Formula; Symmetry; Theory; Result
CuMgP2O7; P-1; r2SCAN+U; "number of 3d electrons per copper atom in filled states 9.2; occupied Cu 3d band center relative to the valence band maximum -3.03 eV; number of 3p electrons per phosphorus atom in filled states 1.1; occupied P 3p band center relative to the valence band maximum -5.53 eV; number of 2p electrons per oxygen atom in filled states 5.1; occupied O 2p band center relative to the valence band maximum -3.14 eV"
ZrCuIn; F-43m; r2SCAN; total magnetic moment per atom 0.00 μ_B/atom